Calculated properties

Sm2ZnVO6 (space group P4/mmm); GGA-PBEsol (remark: another spin order may be lower); magnetic moment 11.02 μB per formula unit
Sr₂GaTaO₆ (strontium gallium tantalate) (space group C2/m, no. 12); r2SCAN+rVV10; net moment per formula unit 0.00 μB
Co₂Mn₃TiP₆O₂₄ (space group P1, no. 1); r2SCAN+U; magnetic moment 3.00 μB per formula unit
potassium chromium vanadium fluoride K₂CrVF₁₀ (space group Pmc2₁, no. 26); PBE+U (remark: another spin order may be lower); total magnetic moment 3.00 μB/formula unit
gallium titanium sulfide Ga₂TiS₅ (space group P3̄m1, no. 164); r2SCAN+rVV10; magnetic moment per formula unit 0.00 μB
Ti-Co-Al compound TiCo₃Al₂ (space group P4/mmm, no. 123); OFR2 (remark: another spin order may be lower); total spin moment per formula unit 1.19 μB
Hg3TeS2 (space group C2); r2SCAN+rVV10; net moment m per formula unit 0.00 μ_B
PuCuNaTeSe₂ (space group P2₁/m, no. 11); r2SCAN+rVV10; total spin moment per formula unit 4.27 μB
InSe (space group I4/mmm); r2SCANh; total magnetic moment 0.00 μB per formula unit
iron palladium arsenide Fe₃PdAs₄ (space group P2₁/m, no. 11); r²SCAN; M_tot 0.00 μB per formula unit
Fe-Co compound FeCo₉ (space group P6̄m2, no. 187); GGA-PBEsol (remark: another spin order may be lower); total magnetic moment 16.68 μB per formula unit
NiFe (space group Fmmm); GGA-PBE (remark: another spin order may be lower); total magnetic moment 3.20 μB per formula unit
FeVO₄ (ferric vanadate) (space group Cmmm, no. 65); TPSS (remark: other calculations of this phase find no net moment); total spin moment per formula unit 1.41 μB
bismuth gallium oxide BiGaO₃ (space group R3m, no. 160); r²SCAN; magnetic moment 0.00 μB/formula unit
magnesium nickel fluoride MgNiF₆ (space group R3̄, no. 148); r²SCAN; total spin moment per formula unit 0.00 μB
lead ruthenium tantalum oxide Pb₂RuTaO₆ (space group P4/mmm, no. 123); optB88-vdW (remark: another spin order may be lower); total magnetic moment 1.00 μB per formula unit
TaAg₂XeF₁₁ (space group C2/c, no. 15); r2SCAN+rVV10; total magnetic moment 0.00 μB per formula unit
Zr2VRu3Si3 (space group Amm2); GGA-PBE (remark: another spin order may be lower); total spin moment 1.04 μB/formula unit
CoSn₂ (cobalt distannide) (space group I4/mcm, no. 140); r²SCAN; net magnetic moment 0.00 μB per formula unit
vanadium molybdenum oxide V₂MoO₅ (space group Cc, no. 9); r2SCAN+U; M_tot 1.00 μB per formula unit
cobalt tungsten nitride CoWN₂ (space group P6₃/mmc, no. 194); GGA-PBE; net moment 0.00 μB/formula unit
Co-Ni-Zn-Sn compound CoNiZnSn (space group F4̄3m, no. 216); GGA-PBEsol; net magnetic moment 0.58 μB/formula unit
palladium lead telluride Pd₂Pb₅Te₂ (space group R3̄m, no. 166); r2SCAN+rVV10; total magnetic moment per formula unit 0.00 μB
LiO₂ (lithium superoxide) (space group R3̄m, no. 166); r2SCAN+rVV10 (remark: the magnetic order is undecided); net magnetic moment 0.00 μB/formula unit